First-principles data

compound & space group & case & functional & remark & result \\
\hline
orthorhombic NaInBr$_{4}$ & No. 19 & - & r²SCAN+rVV10 & - & mean electron mass 0.47 electron masses \\
CaF2 & Fm-3m & O on F's site next to interstitial F & HSE & O_F–F_i(+1) has rearranged away from the named sites & net spin moment (charge +1) 1 μB \\
monoclinic ordered PbZr$_{0.625}$Ti$_{0.375}$O$_{3}$ & No. 6 & - & HSE & - & net moment 0.00 μB per atom \\
tetragonal Zr$_{4}$FeZn & No. 124 & - & r²SCAN & - & bulk modulus 100 GPa \\
hexagonal YSi$_{2}$(10-11) deposited on trigonal Ge$_{2}$Sb$_{2}$Te$_{5}$(0001) & - & - & r²SCAN+rVV10 & this method failed a lab check: work of separation & work of separation 0.53 J/m² \\
rhombohedral GdIrH$_{6}$ & No. 166 & - & r²SCAN & - & hole mass (in the ab plane) 0.49 m_e; hole mass (along c) 0.38 m_e \\
tetragonal Ta$_{4}$Ir$_{5}$As$_{5}$ & No. 82 & - & HSE & - & density 13.02 g/cm³; mean distance to the nearest neighbour 2.529 Å; lattice constant a 9.358 Å; lattice constant c 6.001 Å; mean distance from the As site to its first shell of neighbours 2.795 Å \\
LuTiO$_{3}$ perovskite & - & at 600 K & r²SCAN+U & - & frequency below which heat is carried (50%) 60 cm-1; frequency below which heat is carried (90%) 356 cm-1 \\
trigonal selenium & No. 152 & -3% biaxial strain in the (10-10) plane & PBEsol+D3(BJ) & - & energy relative to the unstrained cell 12.58 meV/atom; mean in-plane stress, positive in tension -2.804 GPa \\
tetragonal KPb$_{2}$Br$_{5}$ & No. 140 & negative charge carriers (e⁻) & HSE06 with spin–orbit coupling & - & highest power factor over relaxation time (300 K) 6.5 ×10¹⁰ W/(m K² s); highest power factor over relaxation time (600 K) 13 ×10¹⁰ W/(m K² s); highest power factor over relaxation time (900 K) 19 ×10¹⁰ W/(m K² s) \\
In3GaSb4 & I-42m & (102) surface & the study of adsorption in HSE06+D4 (starting from r²SCAN+rVV10's structures) & - & adsorption energy of NH3 by HSE06+D4 -1.14 eV \\
triclinic CaMn$_{2}$(P$_{2}$O$_{7}$)$_{2}$ & No. 1 & - & r²SCAN+U & - & shear modulus 30.3 GPa; Young's modulus 76.1 GPa; Poisson ratio 0.26; density 3.04 g/cm³; hydrostatic bulk modulus 40.0 GPa; universal anisotropy index 2.2 \\
cubic MoFe$_{4}$Pt & No. 216 & - & r²SCAN & - & shear modulus 100 GPa; Young's modulus 256 GPa; Poisson ratio 0.28; density 11.1 g/cm³; hydrostatic bulk modulus 194 GPa; universal anisotropy index 0.44 \\
triclinic Ni$_{2}$Pd$_{6}$Cu$_{3}$ & No. 2 & - & r²SCAN & - & mean Bader basin volume (Ni) 11.2 Å³; mean Bader basin volume (Pd) 15.2 Å³; mean Bader basin volume (Cu) 11.3 Å³ \\
monoclinic ScAu$_{2}$Zn$_{2}$ & No. 11 & - & r²SCAN & elastically unstable & elastic constant (C46) -12.3 GPa \\
tetragonal FeRhAl$_{2}$ & No. 123 & - & r²SCAN & - & states at the Fermi level 0.40 per eV per atom \\
triclinic C$_{6}$H$_{11}$N$_{2}$O$_{4}$P & No. 2 & - & r²SCAN+rVV10 & - & energy above hull 125 meV/atom; cohesive energy 4.65 eV/atom; density 1.60 g/cm³ \\
C6H4CuN6O4 & C2/m & - & r²SCAN+rVV10 & - & elastic constant (C46) 0.5 GPa \\
Hf2NbZn & P4/mmm & - & r²SCAN & - & electrons per atom (filled shells, Hf 5d) 3.2; band centre from the Fermi level (filled shells, Hf 5d) -1.75 eV; electrons per atom (filled shells, Nb 4d) 4.5; band centre from the Fermi level (filled shells, Nb 4d) -1.63 eV; electrons per atom (filled shells, Zn 3d) 9.9; band centre from the Fermi level (filled shells, Zn 3d) -7.03 eV \\
tetragonal Sc$_{2}$RuSn (110) surface & No. 123 & 6.8 Å film & HSE & - & work function 3.99 eV \\
amorphous Ta$_{0.61}$Y$_{0.21}$Si$_{0.18}$O$_{2.2}$ & - & - & r²SCAN+rVV10 & a learned potential made the glass & density 6.222 g/cm³; Young's modulus 82.924 GPa; mean coordination of the cations 5.453; mean bond length 2.002 Å; formation energy -3.167 eV/atom \\
monoclinic ordered MgScMo$_{0.5}$W$_{0.5}$O$_{4}$ & No. 12 & -0.75% uniaxial strain along [010] & HSE & not the ground state & lattice constant a 10.61 Å; lattice constant b 6.266 Å; lattice constant c 5.854 Å; density 5.571 g/cm³; mean distance to the nearest neighbour 2.011 Å; shortest distance from O to its first shell of neighbours 1.963 Å \\
tetragonal MgNiAs & No. 129 & - & r²SCAN & - & bulk modulus 100 GPa \\
orthorhombic praseodymium uranium selenide Pr2USe5 & Pnma, orthorhombic & - & r²SCAN+rVV10 & - & sizes of spin moments without 4f moments (with spin-orbit coupling, U) 1.87 μB; net spin moment without 4f moments (with spin-orbit coupling) 0.08 μB per formula unit \\